Calculated properties

When TaAl4 in I4/m is calculated with r2SCAN meta-GGA, the absorption of a small sphere in water (400 to 700 nm) is 8.0 μm²/μm³ and the absorption of a small sphere in water (700 to 1350 nm) is 3.8 μm²/μm³.

We ran r2SCAN meta-GGA on Li2ZrAs2 in P-3m1 and found that its absorption of a small sphere in water (400 to 700 nm) is 16 μm²/μm³ and its absorption of a small sphere in water (700 to 1350 nm) is 3.7 μm²/μm³.